First-principles data

compound & symmetry & method & calculated energy difference ΔE (absorption onset minus band gap) [eV] & optical absorption edge at 10 μm⁻¹ (direct transitions only) [eV] & absorption coefficient at 589 nm from direct transitions [per μm] & ideal solar cell efficiency η (thickness L = 0.5 μm, direct absorption) [%] \\
\hline
monoclinic TaVSe3 & No. 12 & r²SCAN+rVV10 shifted to the HSE06 gap & 0.07 & 1.22 & 37 & 18.6 \\
triclinic Mn2V3W(PO4)6 & No. 1 & r²SCAN+U shifted to the HSE06 gap & 0.01 & 4.49 & 0.00 & 14.5 \\
Mn3Fe2Cr(PO4)6 & P1 & r²SCAN+U shifted to the HSE06 gap & 0.99 & 2.97 & 0.65 & 8.7 \\
Nb2Co2GaSb & I-42d & r²SCAN shifted to the HSE06 gap & 0.36 & 1.96 & 17 & 24.7 \\